Calculated properties

Q: What does r²SCAN and HSE06 give for BaGeIrO6 in P312?
A: The optical dielectric constant is 4.72, the ionic dielectric constant ε_ion is 9.20, the optical refractive index is 2.17, the birefringence is 0.424, the reflectivity below the band gap is 0.137 and the clamped-ion polarisability is 17.4 Å³ per formula unit.

Task: estimate the DFT (r2SCAN) result for AgAl4GaS8 in P-42m.
Answer: optical dielectric constant 4.87, ionic dielectric constant ε_ion 2.60, optical refractive index 2.21, birefringence 0.035, reflectivity below the band gap 0.142 and clamped-ion polarisability 40.9 Å³ per formula unit

Task: estimate the DFT (r2SCAN) result for strontium gallate (SrGa2O4) in P21.
Answer: optical dielectric constant 3.17, ionic dielectric constant ε_ion 6.31, optical refractive index 1.78, birefringence 0.026, reflectivity below the band gap 0.079 and clamped-ion polarisability 10.1 Å³ per formula unit

Q: What does DFT (r2SCAN) give for MgGeP2 in I-42d?
A: The optical dielectric constant is 8.38, the ionic dielectric constant ε_ion is 2.25, the optical refractive index is 2.90, the birefringence is 0.102, the reflectivity below the band gap is 0.237 and the clamped-ion polarisability is 15.0 Å³ per formula unit.